Compound, Symmetry, Theory, Remark, Magnetic moment [μB/formula unit]
ZnMoPoO6, P21212, HSE, -, 0.00
CuO₈Sc₅, F-43m, HSE, -, 0.00
CoCsSe₃Ti, P2₁/m, r2SCAN+rVV10, -, 0.00
NiO₃Tc, Pnna, r2SCAN+U, -, 0.00
NaAg2SI, Fmm2, r2SCAN+rVV10, -, 0.00
Bi₂CuNi, P-3m1, r²SCAN, -, 0.00
WRh3, P63/mmc, r²SCAN, -, 0.00
MnFe2Co, I4/mmm, r²SCAN, -, 2.77
6H-Ba₃O₉Sb₂Zn, -, r²SCAN, -, 0.00
Hf₆Lu₈O₂₃, P1, r²SCAN, -, 0.00
Lu₅N₆Y, C2/m, r²SCAN, -, 0.00
AsCs₂La₂S₂, R-3m, optB86b-vdW, -, 0.00
siderite (CFeO₃), R-3c, LDA, other calculations of this phase find no net moment, 4.0
HfS₂Se, P2₁/m, HSE06+D3, -, 0.00
Mn₂O₄V, C2/m, r²SCAN, -, 0.00
GdPdZn, P-62m, r²SCAN, -, 0.00